First-principles data

According to PBEsol, CoNi2In2 (P3m1) (remark: without LO-TO splitting) has a maximum zone-center phonon frequency (no LO-TO splitting) of 242 1/cm. According to r²SCAN+rVV10, La6Ge2AsSe3 (C2/m) has a C46 of -8.7 GPa. According to r²SCAN+rVV10, ZrN2O5 (P-1) has a volume of 14.0 Å³/atom. According to r²SCAN+U, AgCoIrF6 (P-31c) (T/K = 300) has a median speed of heat-carrying phonons along the lowest-κ direction of 1.1 km/s and a median lifetime of phonons carrying heat along the worst-conducting direction of 7.1 ps.